DFT results

Formula; Symmetry; Method; Result
potassium barium cadmium phosphide (K2BaCdP2); Pmc21, No. 26; r2SCAN+rVV10; "energy above the convex hull 0.0 meV per atom; E_coh 2.80 eV atom⁻¹; crystal density 3.82 g cm⁻³"
Fr2Ga2As2Se; C2/m, No. 12; r2SCAN+rVV10; "energy above the convex hull 81 meV per atom; crystal density 6.11 g cm⁻³; ΔH_f (incl. SOC) -0.704 eV atom⁻¹"
NaAlOS; Pmc21; r2SCAN; "energy above the convex hull 60 meV per atom; E_coh 4.75 eV atom⁻¹; crystal density 2.30 g cm⁻³"
chromium vanadium oxide (CrV2O6); P-1, No. 2; r2SCAN+U; "energy above the convex hull 58 meV per atom; crystal density 3.60 g cm⁻³"
potassium copper magnesium fluoride (K4CuMg3F12); I4/mmm, No. 139; r2SCAN+U; "energy above the convex hull 9 meV per atom; crystal density 3.39 g cm⁻³"
PuCuSbH; P3m1; r2SCAN; "energy above the convex hull 0.0 meV per atom; E_coh 3.64 eV atom⁻¹; crystal density 10.05 g cm⁻³; ΔH_f (incl. SOC) -0.616 eV atom⁻¹"
Bi2OSe2; Cmc21; r2SCAN+rVV10; "energy above the convex hull 70 meV per atom; E_coh 3.38 eV atom⁻¹; crystal density 8.03 g cm⁻³; ΔH_f (incl. SOC) -0.574 eV atom⁻¹"
Fe5O2F8; P21, No. 4; r2SCAN+U; "energy above the convex hull 37 meV per atom; crystal density 4.38 g cm⁻³"